Calculated properties

## Ag2MgAlS4 [I-4]
r²SCAN results
net magnetization: 0.062 T
spin polarization ratio at the Fermi level: -33 %

## TiCrMnIr [F-43m, no. 216]
r²SCAN results
net magnetization: 0.41 T
spin polarization ratio at the Fermi level: -88 %

## Am2Se2S [Cmcm, no. 63]
r2SCAN+rVV10 results
net magnetization: 1.09 T
spin polarization ratio at the Fermi level: 100 %

## CoNi [I41/amd, no. 141]
r²SCAN results
net magnetization: 1.40 T
spin polarization ratio at the Fermi level: -65 %
measured: Co0.5Ni0.5 (alloy, Fm-3m): saturation moment per atom 1.14 μB

## SrCa2 [P4/nmm, no. 129]
r²SCAN results
net magnetization: 0.032 T
spin polarization ratio at the Fermi level: -20 %

## Fe4Rh4Pt5 [I4/m, no. 87]
r²SCAN results
net magnetization: 1.16 T
spin polarization ratio at the Fermi level: -13 %

## Fe3NiN [Cmcm, no. 63]
r²SCAN results
net magnetization: 2.00 T
spin polarization ratio at the Fermi level: -50 %
measured: Fe3NiN (Pm-3m): saturation moment per atom 1.44 μB

## Na3Mn2ThSe6 [C2/m, no. 12]
r²SCAN results
net magnetization: 0.36 T
spin polarization ratio at the Fermi level: 100 %

## MnFeSi2 [P4/mmm, no. 123]
r²SCAN results
net magnetization: 0.19 T
spin polarization ratio at the Fermi level: -63 %

## Eu2CuTe4 [P-4m2]
r2SCAN+rVV10 results
net magnetization: 0.80 T
spin polarization ratio at the Fermi level: 83 %

## Li5NiF8 [Cmmm]
r2SCAN+U results
net magnetization: 0.087 T

## LiLa2CrO6 [P-1, no. 2]
r2SCAN+U results
net magnetization: 0.084 T

## Mn2F7 [C2/m, no. 12]
r2SCAN+U results
net magnetization: 0.68 T

## Sc2Co2Si [Immm, no. 71]
r²SCAN results
net magnetization: 0.15 T
spin polarization ratio at the Fermi level: -25 %

## Y8GeSb5 [I-4]
r2SCAN+rVV10 results
net magnetization: 0.14 T
spin polarization ratio at the Fermi level: 30 %

## Co5Ir3 [Cmmm, no. 65]
r²SCAN results
net magnetization: 1.47 T
spin polarization ratio at the Fermi level: -52 %

## BaSr3Ni [Pmn21, no. 31]
r2SCAN+rVV10 results
net magnetization: 0.018 T
spin polarization ratio at the Fermi level: -1 %

## Co2FeAl [Fm-3m, no. 225]
r²SCAN results
net magnetization: 1.29 T
spin polarization ratio at the Fermi level: 64 %
measured: saturation magnetisation 1.23 T (bulk)

## monoclinic Eu2Mo3O12
r²SCAN results
net magnetization: 0.59 T

## Ti2RuAl3 [P63/mmc]
r²SCAN results
net magnetization: 0.079 T
spin polarization ratio at the Fermi level: 52 %

## CrAmS3 [Pnma, no. 62]
r²SCAN results
net magnetization: 1.11 T
spin polarization ratio at the Fermi level: 97 %

## Cu2NiSe4 [P-1]
r²SCAN results
net magnetization: 0.055 T
spin polarization ratio at the Fermi level: 16 %

## CeGa [Cmcm, no. 63]
r²SCAN results
net magnetization: 0.27 T
spin polarization ratio at the Fermi level: 58 %

## LaMnNiP2 [I-4m2, no. 119]
r²SCAN results
net magnetization: 0.54 T
spin polarization ratio at the Fermi level: 60 %